Simulation summary

Na2SrCeTe4 in P2/m by r²SCAN+rVV10 shifted to the HSE06 gap -> refractive index at 589 nm approximately along c* 2.82, refractive index at 589 nm for light polarized along b 3.19, index of refraction at 589 nm along a principal axis tilted 5° from a 3.22
Ra2PtH4 in I4/mmm by r²SCAN shifted to the HSE06 gap -> n_o(589 nm) 3.00, refractive index for 589 nm light polarised parallel to the c-axis 2.47
SbNSe in P2₁/c, monoclinic by r²SCAN+rVV10 shifted to the HSE06 gap -> 589 nm index of refraction with vibration direction approximately normal to (100) 2.36, refractive index at 589 nm for light polarized along b 3.24, refractive index (589 nm, 3° from c) 3.28
C₁₄H₁₃N₃O₂ in P1̄, triclinic by r²SCAN+rVV10 shifted to the HSE06 gap -> index of refraction at 589 nm along a principal axis tilted 38° from a 1.65, principal refractive index at 589 nm (38° from b) 1.80, refractive index (589 nm, 29° from c) 1.88